Computed values

Crystal & Space group & Functional & Result \\
\hline
Ga$_2$Ni$_2$Sn & P4/mbm & DFT-PBE & unit cell volume 153.1 Å³; number of atoms in the cell 10; volume per atom 15.31 Å³ \\
CaY$_2$Se$_4$ & P2/m & PET-OMat-S (machine-learned potential) & unit cell volume 201.3 Å³; number of formula units Z 1; volume per atom 28.76 Å³ \\
VSnS4 & Cmmm & MACE-MPA-0 (machine-learned potential) & unit cell volume 248.4 Å³; number of atoms in the cell 12 \\
F & I4/m & PET-MAD-S 1.6+D3(BJ) (machine-learned potential) & unit cell volume 244.1 Å³; number of atoms in the cell 16; volume per atom 15.25 Å³ \\
EuLuAuTe$_3$ & P2$_1$/m & r2SCAN+rVV10 & unit cell volume (12 atoms) 348.2 Å³ \\
Pt3Ni4 & R3m & MEAM (force field) & unit cell volume (hexagonal axes, Z = 3) 272.7 Å³; volume per atom 12.98 Å³ \\
Ba$_2$NiAs$_2$ & Immm & DFT-r2SCAN & unit cell volume (10 atoms) 263.9 Å³ \\
DyHg$_6$ & P4/mmm & DFT-r2SCAN & unit cell volume 173.6 Å³; number of atoms in the cell 7 \\
Ca$_2$Pt$_3$O$_8$ & R$\bar{3}$m & DFT-r2SCAN & unit cell volume (hexagonal axes) 515.2 Å³; number of atoms in the cell 39; volume per atom 13.21 Å³ \\
SnPb5O8 & P2/m & SevenNet-0 (machine-learned potential) & unit cell volume 246.3 Å³; number of atoms in the cell 14 \\
Ag$_8$S$_3$O & F$\bar{4}$3m & r2SCAN+D3(BJ)-ATM & unit cell volume (Z = 4) 1137 Å³ \\
PdIn$_2$ & R3m & DFT-PBE & unit cell volume (hexagonal axes) 192.6 Å³; number of atoms in the cell 9 \\